DFT results

Q: What does r2SCAN meta-GGA give for amorphous SiO2/largely crystalline HfO2 with an oxide layer of 50% Ga and 50% Lu (remark: a learned potential made the glass)?
A: The threshold shift is 0.022 V, the added thickness is 2.276 Å and the energy per cation from its crystalline oxide is 0.212 eV.

Task: estimate the r2SCAN meta-GGA result for an a-SiO$_{2}$/largely crystalline HfO$_{2}$ stack with a dipole layer of 75% W/25% Na oxide (remark: a learned potential made the glass).
Answer: threshold shift -0.614 V, added thickness 3.731 Å and energy per cation from its crystalline oxide -0.415 eV

Q: What does r2SCAN meta-GGA give for an a-SiO$_{2}$/largely crystalline HfO$_{2}$ stack with a dipole layer of 75% P/25% Sr oxide (remark: a learned potential made the glass)?
A: The threshold shift is -0.526 V, the added thickness is 3.506 Å and the energy per cation from its crystalline oxide is -1.205 eV.